Calculated properties

formula & symmetry & case & theory & remark & result \\
\hline
cubic diindium trioxide & - & nearest-neighbor O_i–Ga_In pair & PBE0 & - & (2+/+) thermodynamic transition level above the valence band edge 1.10 eV; (+/0) thermodynamic transition level above the valence band edge 1.50 eV \\
GaAuMn & P-6m2 & - & r²SCAN & metallic, and in good metals electrons carry most of the heat & B/G 3.04; longitudinal acoustic velocity 3.71 km s⁻¹; transverse speed of sound 1.77 km s⁻¹; average sound velocity 1.99 km s⁻¹; Debye temperature θD 233 K; κL,min 0.62 W m-1 K-1 \\
InP2S6 & R3 & for T = 600 K & r2SCAN+rVV10 & - & cubic anharmonic force as a percentage of the harmonic force at classical thermal displacements 27; percentage share of four-phonon interactions in the scattering of heat-conducting phonons 12; coherence contribution to lattice thermal conductivity in percent 12 \\
H4SnNI3 & R3 & - & PBEsol+D3(BJ) & - & hole effective mass mh* harmonically averaged over directions 0.153 m_e \\
a-(Al2O3)0.316(HfO2)0.434(TiO2)0.25 & - & - & r2SCAN+rVV10 & a learned potential made the glass & electronic dielectric constant 3.89; relative permittivity εr (static) 15.6 \\
Th2N2Se & P-3m1 & for T = 300 K & r²SCAN & - & median mean free path of heat-carrying phonons 59 nm; median speed of heat-carrying phonons 2.1 km s⁻¹; median phonon lifetime (heat-carrying modes) 29 ps \\
AlAgSiSe4 & I-4 & v_Si defect & r2SCAN+rVV10 with HSE06 band edges & further charges may be stable & (-/2-) thermodynamic transition level above the valence band edge 1.74 eV; (-/2-) thermodynamic transition level below the conduction band edge 1.20 eV; (3-/4-) thermodynamic transition level above the valence band edge 2.69 eV; (3-/4-) thermodynamic transition level below the conduction band edge 0.25 eV \\
SrTaSbO6 & P-31c & 121Sb Mössbauer spectrum & r²SCAN & - & isomer shift at Sb nuclei (InSb standard) 8.09 mm/s; quadrupole coupling eQV_zz at the Sb site -0.51 mm/s; Vzz at the Sb nucleus 1.17 ×10²¹ V/m²; electric field gradient asymmetry η at the antimony nucleus 0.00 \\
Bi2MnSe4 (manganese bismuth selenide) & Fd-3m & - & r2SCAN+rVV10 & - & average Bi Bader charge 1.19 e; average Mn Bader charge 1.15 e; average Se Bader charge -0.88 e \\
PaKSe4 & Cmme & - & r2SCAN+rVV10 & - & average Bader volume of K 22.5 Å³; average Bader volume of Pa 19.5 Å³; average Bader volume of Se 31.4 Å³ \\
TlSr4Fe2O9 & Fmm2 & - & r2SCAN+U & - & DOS(EF) (with SOC) 0.11 per eV per atom \\
Bi4O4Se3 & Amm2 & - & r²SCAN & - & energy above hull (E_hull) 49 meV/atom; cohesive energy Ec 3.46 eV atom⁻¹; ρ 8.65 g/cc; formation energy per atom including spin-orbit coupling -0.743 eV atom⁻¹ \\
CuCoCl3 & C2/m & - & r2SCAN+U+rVV10 & - & energy above hull (E_hull) 88 meV/atom; ρ 3.35 g/cc \\
V2HgCl4 & C2/m & - & r2SCAN+U+rVV10 & - & energy above hull (E_hull) 82 meV/atom; ρ 3.75 g/cc; formation energy per atom including spin-orbit coupling -1.295 eV atom⁻¹ \\
NiNdP & P63/mmc & - & r²SCAN & - & imaginary part of the dielectric constant due to interband transitions at 3 eV 7.2; imaginary part of the dielectric constant due to interband transitions at 5 eV 8.5 \\
GaNiLa3S7 & P63 & - & r²SCAN & - & Vzz at the La nucleus -10.5 ×10²¹ V/m²; electric field gradient asymmetry η at the lanthanum nucleus 0.97; absolute value of the nuclear quadrupole coupling constant of lanthanum 52.1 MHz; highest pure quadrupole resonance frequency of lanthanum 10.0 MHz; Vzz at the Ni nucleus 1.18 ×10²¹ V/m²; electric field gradient asymmetry η at the nickel nucleus 0.00 \\
MgSc4Y5 & P2/m & - & r²SCAN & - & elastic stiffness C11 68.2 GPa; elastic stiffness C12 32.8 GPa; elastic stiffness C13 34.6 GPa; elastic stiffness C22 79.9 GPa; elastic stiffness C23 30.9 GPa; elastic stiffness C33 67.6 GPa \\
Sc3Mg2 & P4/mmm & (100) surface, ending in ScMg4 over 5 Sc & r²SCAN & - & electron work function 3.4 eV \\
Y5BS4 & I4/m & - & r²SCAN & - & average Bader volume of Y 15.2 Å³; average Bader volume of B 25.6 Å³; average Bader volume of S 27.0 Å³ \\
NpTlLiCl5 & C2/c & - & r2SCAN+rVV10 & - & energy above hull (E_hull) 80 meV/atom; cohesive energy Ec 3.95 eV atom⁻¹; ρ 4.41 g/cc; formation energy per atom including spin-orbit coupling -1.968 eV atom⁻¹ \\
tetragonal strontium magnesium molybdenum oxide & - & v_O defect, 4e Wyckoff site, (x, y, z) = (0, 0, 0.26) & r2SCAN with HSE06 band edges & further charges may be stable & zero-phonon line for hole capture in charge state +1 2.61 eV; reorganization energy for hole capture by the q = +1 defect 0.87 eV; average phonon energy ⟨ħω⟩ for hole trapping at a defect of charge +1 79 meV; Huang–Rhys factor S (lower bound, hole capture, q = +1) 10.9; crossing-point barrier for nonradiative multiphonon hole capture by the center in charge state +1 0.88 eV; peak emission energy Eem for hole capture at charge +1 (if radiative) 1.75 eV \\
InAu5La & I-4m2 & - & r²SCAN & - & imaginary part of the dielectric constant due to interband transitions at 3 eV 12; imaginary part of the dielectric constant due to interband transitions at 5 eV 6.3 \\
WCa2BaN4 & Pmn21 & - & r²SCAN & - & hole Fröhlich coupling constant 3.29; polaronic binding energy of a hole 183 meV; mean LO phonon frequency ωLO 53 meV \\
a-(SiO2)0.667(Y2O3)0.213(Al2O3)0.12 & - & - & r2SCAN+rVV10 & a learned potential made the glass & specific heat capacity in the harmonic approximation at 500 K 0.754 kJ/(kg K); specific heat capacity in the harmonic approximation at 600 K 0.794 kJ/(kg K) \\